Calculated properties

Task: estimate the r²SCAN result for Ba2SnGe3 (Fmmm, No. 69).
Answer: wavelength (dip in reflectance) 540 nm and reflectance (dip in reflectance) 37 %

Task: estimate the r²SCAN result for LaPt2Zn4 (P4_2/mnm, No. 136).
Answer: wavelength (dip in reflectance) 720 nm and reflectance (dip in reflectance) 58 %

Task: estimate the r²SCAN result for Ti2VB4 (Immm, No. 71).
Answer: wavelength (dip in reflectance) 440 nm and reflectance (dip in reflectance) 44 %

Q: What does r²SCAN give for ScNi2In (Fm-3m, No. 225)?
A: The wavelength (dip in reflectance) is 470 nm and the reflectance (dip in reflectance) is 38 %.

Q: What does r²SCAN give for Zr2VAg (P4/mmm, No. 123)?
A: The wavelength (dip in reflectance) is 500 nm and the reflectance (dip in reflectance) is 49 %.

Task: estimate the r²SCAN result for Cu2TiSb (P4/mmm, No. 123).
Answer: wavelength (dip in reflectance) 540 nm and reflectance (dip in reflectance) 43 %

Task: estimate the r²SCAN result for BaCa2Al9 (R-3m).
Answer: wavelength (dip in reflectance) 390 nm and reflectance (dip in reflectance) 63 %

Q: What does r²SCAN give for Sc4Pt5Al (P4/mmm, No. 123)?
A: The wavelength (dip in reflectance) is 400 nm and the reflectance (dip in reflectance) is 20 %.

Task: estimate the r²SCAN result for NiInSn (F-43m).
Answer: wavelength (dip in reflectance) 720 nm and reflectance (dip in reflectance) 40 %

Task: estimate the r²SCAN result for BiZnF6 (R-3).
Answer: wavelength (dip in reflectance) 480 nm and reflectance (dip in reflectance) 1 %

Q: What does r²SCAN give for Ba2RuPdGa6 (R-3m)?
A: The wavelength (dip in reflectance) is 660 nm and the reflectance (dip in reflectance) is 48 %.

Task: estimate the r²SCAN result for CaAu4Al8Si (I4/mmm).
Answer: wavelength (dip in reflectance) 620 nm and reflectance (dip in reflectance) 33 %